DFT results

orthorhombic Lu₂WO₆ [P2₁2₁2₁], point defect Zr(Lu), site 4a at 0.01 0.1 0.47 by r²SCAN with HSE06 band edges (remark: further charges may be stable) → full width at half maximum of the emission band at 300 K for hole capture at charge 0 0.64 eV
4H-ZnS [P6₃mc], point defect S(Zn), site 2b at 1/3 2/3 0.25 by HSE06 → full width at half maximum of the emission band at 300 K for hole capture at charge -1 0.56 eV
NaNO [P21/c], C on O's site, site 4e at 0.27 0.55 0.18 by r²SCAN with HSE06 band edges → full width at half maximum of the emission band at 300 K for electron capture at charge +1 0.87 eV
tetragonal scheelite LuNbO₄, point defect Nb(Lu) by r²SCAN with HSE06 band edges (remark: further charges may be stable) → full width at half maximum of the emission band at 300 K for hole capture at charge +1 0.62 eV
orthorhombic Ca₂VO₄Cl [Pbcm], point defect Mo(V) by r²SCAN with HSE06 band edges → full width at half maximum of the emission band at 300 K for hole capture at charge 0 0.73 eV
tetragonal Mg₂SnSiP₄ [I4̄], point defect Sb(Sn) by r²SCAN with HSE06 band edges → full width at half maximum of the emission band at 300 K for hole capture at charge 0 0.30 eV
BaZn2(PO4)2 [P21/c], Li on Zn's site, site 4e at 0.43 0.07 0.71 by r²SCAN with HSE06 band edges (remark: further charges may be stable) → full width at half maximum of the emission band at 300 K for electron capture at charge 0 0.82 eV
trigonal Mg₂CdO₃ [P3̄m1], point defect Fe(Mg) by r²SCAN with HSE06 band edges → full width at half maximum of the emission band at 300 K for electron capture at charge +2 0.69 eV
hexagonal BaGeSi₃O₉ [P6̄c2], point defect Sb(Ge) by r²SCAN with HSE06 band edges → full width at half maximum of the emission band at 300 K for hole capture at charge -1 0.83 eV
orthorhombic Mg₂ZnO₃ [Cmc2₁], point defect Li(Zn) by r²SCAN with HSE06 band edges (remark: further charges may be stable) → full width at half maximum of the emission band at 300 K for electron capture at charge 0 0.63 eV
tetragonal Ca₂ZnN₂ [I4/mmm], point defect Ca(Zn) by r²SCAN with HSE06 band edges → full width at half maximum of the emission band at 300 K for electron capture at charge +1 0.32 eV
monoclinic HfTiO₄ [P2/c], point defect F(O), site 4g at 0.24 0.08 0.59 by r²SCAN with HSE06 band edges (remark: further charges may be stable) → full width at half maximum of the emission band at 300 K for hole capture at charge 0 0.62 eV
orthorhombic Sr₂TbAlSe₅ [Cmc2₁], point defect Co(Al) by r²SCAN+rVV10 with HSE06 band edges → full width at half maximum of the emission band at 300 K for electron capture at charge 0 0.33 eV
tungstenite (WS₂) [P6₃/mmc], point defect Cr(W) by HSE06 → full width at half maximum of the emission band at 300 K for electron capture at charge 0 0.21 eV
tetragonal Pr₂O₂Te [I4/mmm], point defect V(Te) by r²SCAN with HSE06 band edges (remark: further charges may be stable) → full width at half maximum of the emission band at 300 K for hole capture at charge +1 0.38 eV
monoclinic Mg₃ZnO₄ [Cm], point defect Co(Mg), site 2a at 0.25 0 0.92 by r²SCAN with HSE06 band edges → full width at half maximum of the emission band at 300 K for electron capture at charge +1 0.64 eV